Calculated properties

Task: estimate the r2SCAN+rVV10 result for Er (10-10) [P6_3/mmc]/ZnAl2O4 (100) [Fd-3m].
Answer: shortest distance across 2.12 Å and interface dipole -0.948 eV

Task: estimate the r2SCAN+rVV10 result for TiW (111) [Fd-3m] [bcc (111)]/CaMg2Sb2 (0001) [P-3m1], coincidence cell 4.
Answer: shortest distance across 2.76 Å and interface dipole 0.359 eV

Task: estimate the r2SCAN+rVV10 result for P42/mnm TaO2(100) on Fm-3m MgO(100).
Answer: shortest distance across 1.97 Å and interface dipole 1.45 eV

Q: What does r2SCAN+rVV10 give for Ag (111) [Fm-3m]/BeP2 (110) [C2/c]?
A: The shortest distance across is 2.39 Å and the interface dipole is -0.76 eV.